MgHf$_{6}$In (P4/mmm) / DFT-r2SCAN / elastic tensor component C$_{11}$: 162 GPa / elastic tensor component C$_{12}$: 69.8 GPa / elastic tensor component C$_{13}$: 69.7 GPa / elastic tensor component C$_{33}$: 162 GPa / elastic tensor component C$_{44}$: 71.6 GPa / elastic tensor component C$_{66}$: 70.5 GPa
CaRhSn (Pnma) / DFT-r2SCAN / elastic tensor component C$_{11}$: 103 GPa / elastic tensor component C$_{12}$: 53.9 GPa / elastic tensor component C$_{13}$: 67.8 GPa / elastic tensor component C$_{22}$: 118 GPa / elastic tensor component C$_{23}$: 88.0 GPa / elastic tensor component C$_{33}$: 133 GPa
Sc4COS2 (P2/m) / DFT-r2SCAN / elastic tensor component C$_{11}$: 250 GPa / elastic tensor component C$_{12}$: 68.4 GPa / elastic tensor component C$_{13}$: 76.0 GPa / elastic tensor component C$_{22}$: 259 GPa / elastic tensor component C$_{23}$: 76.2 GPa / elastic tensor component C$_{33}$: 246 GPa
MnV$_{4}$O$_{12}$ (P1) / r²SCAN+U / elastic tensor component C$_{24}$: 20.2 GPa / elastic tensor component C$_{25}$: 0.8 GPa / elastic tensor component C$_{26}$: -6.6 GPa / elastic tensor component C$_{34}$: -8.2 GPa / elastic tensor component C$_{35}$: -3.7 GPa / elastic tensor component C$_{36}$: 3.4 GPa
BaIrGe3 (I4mm) / DFT-r2SCAN / elastic tensor component C$_{11}$: 156 GPa / elastic tensor component C$_{12}$: 53.7 GPa / elastic tensor component C$_{13}$: 56.8 GPa / elastic tensor component C$_{33}$: 162 GPa / elastic tensor component C$_{44}$: 44.3 GPa / elastic tensor component C$_{66}$: 49.8 GPa
ZrGa (I4$_{1}$/amd) / DFT-r2SCAN / elastic tensor component C$_{11}$: 207 GPa / elastic tensor component C$_{12}$: 90.4 GPa / elastic tensor component C$_{13}$: 60.5 GPa / elastic tensor component C$_{33}$: 275 GPa / elastic tensor component C$_{44}$: 68.5 GPa / elastic tensor component C$_{66}$: 137 GPa
zinc-blende CdS (F-43m) / DFT-r2SCAN / elastic tensor component C$_{11}$: 72.7 GPa / elastic tensor component C$_{12}$: 54.3 GPa / elastic tensor component C$_{44}$: 25.8 GPa
ThAl$_{2}$ (Fd-3m) / DFT-r2SCAN / elastic tensor component C$_{11}$: 187 GPa / elastic tensor component C$_{12}$: 34.9 GPa / elastic tensor component C$_{44}$: 48.6 GPa
Y$_{3}$Se (R-3m) / r²SCAN+rVV10 / elastic tensor component C$_{11}$: 105 GPa / elastic tensor component C$_{12}$: 23.7 GPa / elastic tensor component C$_{13}$: 29.0 GPa / elastic tensor component C$_{33}$: 114 GPa / elastic tensor component C$_{44}$: 31.5 GPa / elastic tensor component C$_{14}$: 16.9 GPa
ScNb$_{2}$Mn$_{9}$ (C2/m) / DFT-r2SCAN / elastic tensor component C$_{11}$: 195 GPa / elastic tensor component C$_{12}$: 17.9 GPa / elastic tensor component C$_{13}$: 35.4 GPa / elastic tensor component C$_{22}$: 204 GPa / elastic tensor component C$_{23}$: 11.9 GPa / elastic tensor component C$_{33}$: 191 GPa
CaSn (Cmcm) / DFT-r2SCAN / elastic tensor component C$_{44}$: 23.3 GPa / elastic tensor component C$_{55}$: 35.7 GPa / elastic tensor component C$_{66}$: 15.8 GPa
Ag$_{2}$S (Cmcm) / DFT-r2SCAN / elastic tensor component C$_{11}$: 118 GPa / elastic tensor component C$_{12}$: 55.9 GPa / elastic tensor component C$_{13}$: 31.9 GPa / elastic tensor component C$_{22}$: 50.8 GPa / elastic tensor component C$_{23}$: 18.7 GPa / elastic tensor component C$_{33}$: 29.8 GPa
La$_{9}$Sb$_{5}$O$_{5}$ (P4/n) / r²SCAN+rVV10 / elastic tensor component C$_{16}$: -15.9 GPa
CaBi2Ta2O9 (Cmc21) / DFT-r2SCAN / elastic tensor component C$_{44}$: 78.1 GPa / elastic tensor component C$_{55}$: 50.5 GPa / elastic tensor component C$_{66}$: 74.2 GPa
MgV$_{8}$O$_{20}$ (Pm) / r²SCAN+U+rVV10 / elastic tensor component C$_{11}$: 121 GPa / elastic tensor component C$_{12}$: 56.3 GPa / elastic tensor component C$_{13}$: 24.1 GPa / elastic tensor component C$_{22}$: 204 GPa / elastic tensor component C$_{23}$: 32.3 GPa / elastic tensor component C$_{33}$: 58.8 GPa
3R-NbSe$_{2}$ (R3m) / r²SCAN+rVV10 / elastic tensor component C$_{11}$: 149 GPa / elastic tensor component C$_{12}$: 52.7 GPa / elastic tensor component C$_{13}$: 9.9 GPa / elastic tensor component C$_{33}$: 45.1 GPa / elastic tensor component C$_{44}$: 11.4 GPa / elastic tensor component C$_{14}$: 2.6 GPa
Bi$_{4}$Ti$_{3}$O$_{12}$ (Cc) / DFT-r2SCAN / elastic tensor component C$_{46}$: 5.9 GPa
La4MgZn2Al (R-3m) / DFT-r2SCAN / elastic tensor component C$_{11}$: 82.9 GPa / elastic tensor component C$_{12}$: 28.2 GPa / elastic tensor component C$_{13}$: 19.6 GPa / elastic tensor component C$_{33}$: 86.6 GPa / elastic tensor component C$_{44}$: 18.3 GPa / elastic tensor component C$_{14}$: -9.0 GPa
BaAuGe2 (Cmcm) / DFT-r2SCAN / elastic tensor component C$_{11}$: 79.9 GPa / elastic tensor component C$_{12}$: 39.3 GPa / elastic tensor component C$_{13}$: 47.3 GPa / elastic tensor component C$_{22}$: 104 GPa / elastic tensor component C$_{23}$: 54.7 GPa / elastic tensor component C$_{33}$: 94.2 GPa
GeNb$_{2}$O$_{6}$ (R3) / DFT-r2SCAN / elastic tensor component C$_{11}$: 162 GPa / elastic tensor component C$_{12}$: 71.7 GPa / elastic tensor component C$_{13}$: 7.6 GPa / elastic tensor component C$_{33}$: 115 GPa / elastic tensor component C$_{44}$: 38.6 GPa / elastic tensor component C$_{14}$: 2.2 GPa
Y3NiGe3 (C2/m) / DFT-r2SCAN / elastic tensor component C$_{46}$: 6.3 GPa
K$_{2}$BeF$_{4}$ (Pnma) / DFT-r2SCAN / elastic tensor component C$_{11}$: 71.2 GPa / elastic tensor component C$_{12}$: 24.9 GPa / elastic tensor component C$_{13}$: 25.0 GPa / elastic tensor component C$_{22}$: 57.8 GPa / elastic tensor component C$_{23}$: 19.0 GPa / elastic tensor component C$_{33}$: 58.6 GPa
C$_{4}$H$_{16}$Br$_{3}$CeO$_{4}$ (P-1) / r²SCAN+rVV10 / elastic tensor component C$_{24}$: -2.2 GPa / elastic tensor component C$_{25}$: -0.6 GPa / elastic tensor component C$_{26}$: 3.2 GPa / elastic tensor component C$_{34}$: 3.4 GPa / elastic tensor component C$_{35}$: -1.3 GPa / elastic tensor component C$_{36}$: 2.5 GPa
La$_{3}$Rh$_{4}$Al$_{2}$ (C2/m) / DFT-r2SCAN / elastic tensor component C$_{46}$: 2.5 GPa
Hf$_{2}$MnSi$_{2}$ (P4/mbm) / DFT-r2SCAN / elastic tensor component C$_{11}$: 238 GPa / elastic tensor component C$_{12}$: 60.3 GPa / elastic tensor component C$_{13}$: 111 GPa / elastic tensor component C$_{33}$: 245 GPa / elastic tensor component C$_{44}$: 141 GPa / elastic tensor component C$_{66}$: 107 GPa
Sc$_{3}$IrO$_{6}$ (R-3) / DFT-r2SCAN / elastic tensor component C$_{11}$: 285 GPa / elastic tensor component C$_{12}$: 140 GPa / elastic tensor component C$_{13}$: 166 GPa / elastic tensor component C$_{33}$: 261 GPa / elastic tensor component C$_{44}$: 67.1 GPa / elastic tensor component C$_{14}$: -1.4 GPa
C6H7BrO4 (P21) / r²SCAN+rVV10 / elastic tensor component C$_{11}$: 26.2 GPa / elastic tensor component C$_{12}$: 1.7 GPa / elastic tensor component C$_{13}$: 0.5 GPa / elastic tensor component C$_{22}$: 26.5 GPa / elastic tensor component C$_{23}$: 7.0 GPa / elastic tensor component C$_{33}$: 24.7 GPa
CuZn$_{3}$W$_{4}$O$_{16}$ (P2) / DFT-r2SCAN (remark: elastically unstable) / elastic tensor component C$_{11}$: 336 GPa / elastic tensor component C$_{12}$: 127 GPa / elastic tensor component C$_{13}$: 121 GPa / elastic tensor component C$_{22}$: 195 GPa / elastic tensor component C$_{23}$: 92.6 GPa / elastic tensor component C$_{33}$: 230 GPa
AgNiO(AsO$_{4}$) (P-1) / r²SCAN+U / elastic tensor component C$_{44}$: 39.5 GPa / elastic tensor component C$_{55}$: 52.9 GPa / elastic tensor component C$_{66}$: 57.6 GPa / elastic tensor component C$_{14}$: 13.8 GPa / elastic tensor component C$_{15}$: 24.4 GPa / elastic tensor component C$_{16}$: -8.8 GPa
Ba$_{2}$RhZn$_{3}$ (Fmmm) / DFT-r2SCAN / elastic tensor component C$_{11}$: 57.9 GPa / elastic tensor component C$_{12}$: 24.8 GPa / elastic tensor component C$_{13}$: 38.6 GPa / elastic tensor component C$_{22}$: 43.9 GPa / elastic tensor component C$_{23}$: 28.5 GPa / elastic tensor component C$_{33}$: 56.6 GPa
Ti$_{2}$CoIr (P4/mmm) / DFT-r2SCAN / elastic tensor component C$_{11}$: 320 GPa / elastic tensor component C$_{12}$: 123 GPa / elastic tensor component C$_{13}$: 153 GPa / elastic tensor component C$_{33}$: 322 GPa / elastic tensor component C$_{44}$: 107 GPa / elastic tensor component C$_{66}$: 62.8 GPa
YPd$_{2}$GaSi (P4/nmm) / DFT-r2SCAN / elastic tensor component C$_{11}$: 179 GPa / elastic tensor component C$_{12}$: 92.8 GPa / elastic tensor component C$_{13}$: 115 GPa / elastic tensor component C$_{33}$: 180 GPa / elastic tensor component C$_{44}$: 54.1 GPa / elastic tensor component C$_{66}$: 38.2 GPa